| Crystal | Space group | Method | Result |
|---|---|---|---|
| ZrAuTl | P4/nmm | r²SCAN | net moment per formula unit 0.00 μB |
| ZrCuAl2 | Cmcm | r²SCAN | magnetic moment per formula unit 0.00 μB |